Simulation summary

r2SCAN+rVV10, against HSE06's band edges run on dehydroxylated pyrophyllite (Al2Si4O11), substitutional Cr impurity at the Si site finished: donor ionisation energy (E_C − E_D) = 5.38 eV, E_A − E_V = 3.48 eV, energy separation between the deepest defect level and the nearest band edge = 2.63 eV
a hydrogen-like model (on r2SCAN's band mass) run on Zn2SnSiP4 (I-4), interstitial Ga (remark: a hydrogen-like estimate) finished: donor ionisation energy (E_C − E_D) = 0.04 eV
r2SCAN, against HSE06's band edges run on Al2SnO5 (Cmcm), W on Al's site finished: donor ionisation energy (E_C − E_D) = 0.52 eV, E_A − E_V = 4.69 eV, energy separation between the deepest defect level and the nearest band edge = 2.39 eV
r2SCAN, against HSE06's band edges run on SnS2 (Fd-3m, cubic), substitutional Cr impurity at the Sn site finished: donor ionisation energy (E_C − E_D) = 1.70 eV, E_A − E_V = 0.68 eV, energy separation between the deepest defect level and the nearest band edge = 0.68 eV
a hydrogen-like model (on r2SCAN's band mass) run on PbS2 (I4/mcm, tetragonal), Co interstitial (remark: a hydrogen-like estimate) finished: donor ionisation energy (E_C − E_D) = 0.00 eV, energy separation between the deepest defect level and the nearest band edge = 0.00 eV
r2SCAN, against HSE06's band edges run on NbO2 (P2_1/c, monoclinic), H interstitial finished: donor ionisation energy (E_C − E_D) = 0.11 eV, E_A − E_V = 1.06 eV, energy separation between the deepest defect level and the nearest band edge = 0.11 eV, formation energy of H_i⁺ at the VBM = 0.68 eV
r2SCAN, against HSE06's band edges run on GeSi3O8 (P-4, tetragonal), substitutional N impurity at the O site finished: donor ionisation energy (E_C − E_D) = 6.69 eV, E_A − E_V = 3.85 eV, depth of the deepest N level = 3.17 eV
r2SCAN, against HSE06's band edges run on Mg4Bi2O9 (P-3c1, trigonal), F interstitial finished: donor ionisation energy (E_C − E_D) = 0.83 eV, E_A − E_V = 2.02 eV, energy separation between the deepest defect level and the nearest band edge = 1.29 eV
r2SCAN, against HSE06's band edges run on ZrBa4O6 (R-3c, rhombohedral), O vacancy finished: donor ionisation energy (E_C − E_D) = 0.76 eV, energy separation between the deepest defect level and the nearest band edge = 1.81 eV
r2SCAN, against HSE06's band edges run on M-type LuTaO4 (C2/c), Ta on Lu's site finished: donor ionisation energy (E_C − E_D) = 0.80 eV, E_A − E_V = 5.18 eV, energy separation between the deepest defect level and the nearest band edge = 1.77 eV
r2SCAN, against HSE06's band edges run on CaFe2O4-type Y2SrO4, K interstitial (remark: with a trapped carrier that spread in a larger cell) finished: donor ionisation energy (E_C − E_D) = 0.29 eV, energy separation between the deepest defect level and the nearest band edge = 0.29 eV
r2SCAN+rVV10, against HSE06's band edges run on Cd4ZnTe5 (R3m), Ge on Te's site finished: donor ionisation energy (E_C − E_D) = 1.35 eV